DFT results

Formula; Space group; System; Theory; Calculated band gap [eV]
MgNbRuNi; F-43m; -; HSEsol; 0.0
Cr₃VAs₄; P2/m; -; DFT-HSE06; 0.0
GaInAs₂O₈; P1̄; with the lattice vectors of InGaSb₂O₈; TPSSh; 0.8
Bi₃Sr₆P; P2₁/c; -; DFT-HSE06; 0.8
SnMnGeCl₆; P3̄1c; -; r2SCAN+U+rVV10; 2.8
GaBAs₂; Pmc2₁; -; DFT-HSE06; 0.8
UFr₃F₇; Cm; -; DFT-HSE06; 3.6
RuRhS₄; P2₁/c; -; DFT-HSE06; 0.0